DFT results

When BaGa3Al [I4mm, No. 107] is calculated with DFT (r2SCAN), the ρ × λ parallel to the c axis is 32.46 10⁻¹⁶ Ω m². We ran DFT (r2SCAN) on the β-Ge3N4 (10-10) surface [P6_3/m, No. 176] (remark: may be polar) and found that its surface energy σ is 1.76 J m-2. When CsCmPo2 [R-3m] is calculated with r2SCAN+rVV10, the ΔE to next VB (same spin) is 0.00 eV. When Cs2PbBr3Cl [Immm, No. 71] is calculated with r2SCAN+rVV10, the VBM-referenced center of mass of the occupied Br 4p partial DOS is -1.95 eV, the Cl 3p orbital occupancy per atom is 5.6 and the VBM-referenced center of mass of the occupied Cl 3p partial DOS is -2.83 eV. We ran LAK on V6MoFe [P4/mmm] (remark: doubtful: it includes the strain energy of another functional's geometry) and found that its formation enthalpy is 0.04 eV per atom. We ran r2SCAN+rVV10 shifted to the HSE06 gap on CdHfCl6 [P-31c, No. 163] and found that its energy at which direct absorption first reaches 1 per micrometre is 5.11 eV, its theoretical onset energy in excess of the band gap Eg is 0.05 eV, its energy at which direct absorption first reaches 10 per micrometre is 5.26 eV, its α at 589 nm (direct transitions only) is 0.00 per μm and its limiting efficiency of a 0.5-micrometre-thick solar cell based on the direct absorption spectrum is 0.0 %. When HfZrRh [Cmcm, No. 63] is calculated with DFT (r2SCAN), the density of electronic states at εF is 0.69 per eV per atom. We ran r2SCAN+rVV10 on IrS2 [P-1, No. 2] and found that its interband threshold energy Eib is 0.39 eV, its total solar absorptance of an opaque surface is 59 %, its visible transmittance T_vis at a film thickness of 10 nm is 27 %, its width of the hyperbolic frequency range is 0.00 eV and its interband ε2 averaged over 800–2500 nm is 4.9. When SrCu(TeO3)2 [C2/c, No. 15] is calculated with hybrid DFT (HSE06), the magnitude of the largest Cu magnetic moment within atomic spheres is 0.72 μB. When K2HgNpO6 [C2/m, No. 12] is calculated with DFT (r2SCAN), the Hg-projected spin moment magnitude from a calculation with spin-orbit coupling is 0.00 μB and the total spin moment (SOC included) is 0.00 μB per formula unit. We ran DFT (r2SCAN) on Gd2Fe12P7 [Pm] and found that its d ln M/d ln V is 1.31 and its bulk modulus is 116 GPa. We ran DFT (r2SCAN) on NiRhPd [I4mm] and found that its ε′(633 nm) is -20 and its imaginary part of the dielectric function at 633 nm is 25. When CaZnSi3O8 [P-1] is calculated with r2SCAN shifted to the HSE06 gap, the RI at 589 nm (vibration direction 30° from a) is 1.59, the index of refraction at 589 nm along a principal axis tilted 30° from b is 1.61 and the refractive index at 589 nm at 56° to the c axis is 1.62. When ZnPtCl6 [C2, No. 5] is calculated with r2SCAN+rVV10 shifted to the HSE06 gap, the static index of refraction (electronic only) is 2.09, the optical dielectric constant is 4.38, the index of refraction at 589 nm is 2.19, the birefringence Δn at long wavelengths is 0.064, the 589 nm birefringence is 0.079 and the Abbe number is 14. When Ga3AlN2As2 [Fmm2] is calculated with TM, the atomic volume is 16.2 Å3/atom. When the SrHfO3/LaLuxY1−xO3 (x = 0.75) heterojunction, coherently strained to (001)-oriented BaSn0.75Ge0.25O3 is calculated with a dielectric-dependent hybrid with spin–orbit coupling, the VBO (SrHfO3 − LaLu0.75Y0.25O3) is -0.836 eV, the theoretical band gap of SrHfO3 is 6.430 eV and the theoretical band gap of LaLu0.75Y0.25O3 is 6.582 eV.